| crystal | space group | method | result |
|---|---|---|---|
| Pb3HgTe4 (lead mercury telluride) | R3m, rhombohedral | MACE-MPA-0 (machine-learned potential) | volume of the unit cell (hexagonal axes, Z = 3) 1076 Å³ |
| Tl2HfSnSe4 (thallium hafnium tin selenide) | C2/c, monoclinic | r2SCAN+rVV10 | volume of the unit cell (Z = 4) 877.1 Å³ |
| intermetallic MgHfRuRh | F-43m, cubic | HSE06 | volume of the unit cell 252.3 Å³; number of atoms in the cell 16; volume per atom 15.77 Å³ |
| NaCl-type CaTe | - | PBEsol | volume of the unit cell (8 atoms) 249.7 Å³ |